Simulation summary

Task: estimate the r²SCAN+rVV10 result for orthorhombic Br3 I1 Pd1 Rb2 (Amm2).
Answer: energy above hull 22 meV/atom, cohesive energy 2.99 eV/atom, density 4.07 g/cm³ and formation energy with spin-orbit coupling -1.264 eV/atom

Task: estimate the r2SCAN meta-GGA result for monoclinic Al1 Au6 Zn5 (C2/m).
Answer: wavelength (dip in reflectance) 580 nm and reflectance (dip in reflectance) 69 %

Task: estimate the HSE06 hybrid DFT result for the (110) surface of Ag3SbO4 (P4122) (ending in AgO over SbO2, from the bulk band edges).
Answer: surface electron affinity 5.15 eV

Task: estimate the r2SCAN meta-GGA result for cubic P1 Pd1 Rh1 (F-43m).
Answer: states at the Fermi level 0.54 per eV per atom

Q: What does r²SCAN and HSE06 give for Ba2HoRuO6 (Fm-3m)?
A: The electronic permittivity is 5.03, the ionic permittivity is 20.2, the refractive index is 2.24, the birefringence is 0.000, the reflectance below the gap is 0.147 and the electronic polarisability is 19.8 Å³ per formula unit.

Q: What does HISS give for a (110)-oriented tetragonal Al5 Co1 Rh4 surface (P4/mmm) (8.3 Å slab) (remark: doubtful)?
A: The work function is 4.76 eV.

Q: What does r²SCAN+rVV10 give for triclinic C12H15ClN2O2S (P-1)?
A: The shear modulus is 5.1 GPa, the Young's modulus is 13.6 GPa, the Poisson ratio is 0.34, the density is 1.54 g/cm³, the hydrostatic bulk modulus is 13.5 GPa and the universal anisotropy index is 3.3.

Q: What does r²SCAN+rVV10 give for ML GaSe in contact with VN(100)?
A: The unrelaxed work of separation is 0.374 J/m², the spacing is 3.28 Å, the work function of the contact is 3.81 eV and the change of vacuum level on adding the sheet is 0.134 eV.